Task: estimate the r²SCAN+U result for K4Cr3F12 (space group P4/mmm).
Answer: total magnetic moment per formula unit 4.00 μB

Q: What does r2SCAN meta-GGA give for orthorhombic MnFe$_2$ (space group Cmcm)?
A: The total magnetic moment per formula unit is 9.36 μB.

Q: What does r2SCAN meta-GGA give for NbMo (space group Pm-3m)?
A: The total magnetic moment per formula unit is 0.00 μB.

Q: What does PBEsol+SOC give for tetragonal LaMn$_2$AlGaB (space group P4mm) (remark: another spin order may be lower)?
A: The total magnetic moment per formula unit is 2.27 μB.

Task: estimate the r2SCAN meta-GGA result for monoclinic MoNi$_4$P (space group P2$_1$/m) (remark: the magnetic order is undecided).
Answer: total magnetic moment per formula unit 1.51 μB

Task: estimate the r²SCAN+rVV10 result for tetragonal CrAuZn$_2$ (space group P4/mmm) (remark: not the ground state).
Answer: total magnetic moment per formula unit 3.74 μB

Task: estimate the HSE06 hybrid DFT result for cubic NiHfW$_3$O$_{12}$ (space group P2$_1$3).
Answer: total magnetic moment per formula unit 0.00 μB

Q: What does PW91 give for rhombohedral AgAuReCl$_6$ (space group R3) (remark: another spin order may be lower)?
A: The total magnetic moment per formula unit is 3.00 μB.

Q: What does HSE12s give for orthorhombic Mo$_2$TaVSe$_8$ (space group Pmm2) (remark: another spin order may be lower)?
A: The total magnetic moment per formula unit is 1.68 μB.

Q: What does r2SCAN meta-GGA give for tetragonal RbLi2Mn3SbAs2 (space group P4/nmm)?
A: The total magnetic moment per formula unit is 0.00 μB.

Task: estimate the r2SCAN meta-GGA result for ErRhGe (space group Pnma) (remark: 4f moments left out).
Answer: total magnetic moment per formula unit 0.00 μB

Task: estimate the r2SCAN meta-GGA result for alpha-bismuth triborate.
Answer: total magnetic moment per formula unit 0.00 μB

Task: estimate the r²SCAN+rVV10 result for tetragonal NiTe$_4$ (space group I$\bar{4}$m2).
Answer: total magnetic moment per formula unit 0.00 μB

Q: What does DFT (PBEsol) give for tetragonal Fe$_5$Co$_4$Pd (space group P4/mmm) (remark: another spin order may be lower)?
A: The total magnetic moment per formula unit is 21.00 μB.

Task: estimate the r²SCAN+rVV10 result for orthorhombic Cs$_2$NaAs (space group Cmcm).
Answer: total magnetic moment per formula unit 0.00 μB

Q: What does r2SCAN meta-GGA give for orthorhombic Li$_2$Mn$_3$VO$_8$ (space group Cmc2$_1$) (remark: another spin order may be lower)?
A: The total magnetic moment per formula unit is 12.00 μB.

Task: estimate the r²SCAN+rVV10 result for Lu5AgSe8 (space group P-1).
Answer: total magnetic moment per formula unit 0.00 μB

Task: estimate the r2SCAN meta-GGA result for orthorhombic CaGdB$_8$ (space group Cmmm).
Answer: total magnetic moment per formula unit 0.00 μB

Task: estimate the r²SCAN+rVV10 result for monoclinic Cs$_2$Pu$_3$Se$_6$ (space group C2/m).
Answer: total magnetic moment per formula unit 0.00 μB

Q: What does PBE0 give for triclinic Lu$_8$InAl$_7$O$_{24}$ (space group P$\bar{1}$)?
A: The total magnetic moment per formula unit is 0.00 μB.

Q: What does r²SCAN+rVV10 give for Ga4SnSb2Se (space group I-4)?
A: The total magnetic moment per formula unit is 0.00 μB.

Q: What does r²SCAN+U+rVV10 give for MnWO4(SeO3) (space group P21/c)?
A: The total magnetic moment per formula unit is 0.00 μB.

Task: estimate the PBE+U result for orthorhombic EuCo$_2$Cd$_3$ (space group Cmcm) (remark: another spin order may be lower).
Answer: total magnetic moment per formula unit 4.95 μB

Q: What does HSE06 hybrid DFT give for monoclinic Li$_7$Lu$_8$AuO$_{16}$ (space group Pm)?
A: The total magnetic moment per formula unit is 0.00 μB.